Calculated properties

Task: estimate the r2SCAN with hybrid band edges result for amorphous Y0.9Er0.1O1.5 on 4H-SiC (remark: a learned potential made the glass; 4f levels left out).
Answer: hole barrier from 4H-SiC into Y<sub>0.9</sub>Er<sub>0.1</sub>O<sub>1.5</sub> 2.70 eV